Simulation summary

Within DFT-r2SCAN, MoRu7 [P-6m2] is found to have a phonon entropy at 50 K of 8.8 J/(mol K), a phonon entropy at 100 K of 55.2 J/(mol K), a phonon entropy at 200 K of 155.2 J/(mol K), a phonon entropy at 298 K of 225.6 J/(mol K), a phonon entropy at 600 K of 360.0 J/(mol K) and a phonon entropy at 1000 K of 460.8 J/(mol K).

Within DFT-r2SCAN, Mg<sub>14</sub>CdZnO<sub>16</sub> [Pmmm, No. 47] is found to have a phonon entropy at 50 K of 10 J/(mol K), a phonon entropy at 100 K of 64 J/(mol K), a phonon entropy at 200 K of 275 J/(mol K), a phonon entropy at 298 K of 490 J/(mol K), a phonon entropy at 600 K of 970 J/(mol K) and a phonon entropy at 1000 K of 1360 J/(mol K).

Within DFT-r2SCAN, BaNb<sub>4</sub>O<sub>6</sub> [P4/mmm, No. 123] is found to have a phonon entropy at 50 K of 12 J/(mol K), a phonon entropy at 100 K of 53 J/(mol K), a phonon entropy at 200 K of 146 J/(mol K), a phonon entropy at 298 K of 227 J/(mol K), a phonon entropy at 600 K of 397 J/(mol K) and a phonon entropy at 1000 K of 531 J/(mol K).

Ga<sub>4</sub>Sb<sub>3</sub>As [P-43m, No. 215] was studied in r2SCAN+rVV10, where its phonon entropy at 50 K equals 40.8 J/(mol K), its phonon entropy at 100 K equals 109.6 J/(mol K), its phonon entropy at 200 K equals 219.2 J/(mol K), its phonon entropy at 298 K equals 292.0 J/(mol K), its phonon entropy at 600 K equals 427.2 J/(mol K) and its phonon entropy at 1000 K equals 528.8 J/(mol K).

Within r2SCAN+rVV10, TlNbOBr<sub>4</sub> [C2, No. 5] is found to have a phonon entropy at 50 K of 63.7 J/(mol K), a phonon entropy at 100 K of 135.8 J/(mol K), a phonon entropy at 200 K of 233.1 J/(mol K), a phonon entropy at 298 K of 296.1 J/(mol K), a phonon entropy at 600 K of 413.0 J/(mol K) and a phonon entropy at 1000 K of 500.5 J/(mol K).

CaYAgTe<sub>2</sub>Se [Cmcm, No. 63] was studied in r2SCAN+rVV10, where its phonon entropy at 50 K equals 41.4 J/(mol K), its phonon entropy at 100 K equals 109.2 J/(mol K), its phonon entropy at 200 K equals 200.4 J/(mol K), its phonon entropy at 298 K equals 258.0 J/(mol K), its phonon entropy at 600 K equals 361.2 J/(mol K) and its phonon entropy at 1000 K equals 437.4 J/(mol K).

Within r2SCAN+U, Mn3VO8 [Cmc21] is found to have a phonon entropy at 50 K of 5 J/(mol K), a phonon entropy at 100 K of 25 J/(mol K), a phonon entropy at 200 K of 91 J/(mol K), a phonon entropy at 298 K of 163 J/(mol K), a phonon entropy at 600 K of 335 J/(mol K) and a phonon entropy at 1000 K of 479 J/(mol K).

Within DFT-r2SCAN, YCu<sub>4</sub>Al<sub>8</sub> [I4/mmm, No. 139] is found to have a phonon entropy at 50 K of 18 J/(mol K), a phonon entropy at 100 K of 90 J/(mol K), a phonon entropy at 200 K of 238 J/(mol K), a phonon entropy at 298 K of 348 J/(mol K), a phonon entropy at 600 K of 563 J/(mol K) and a phonon entropy at 1000 K of 725 J/(mol K).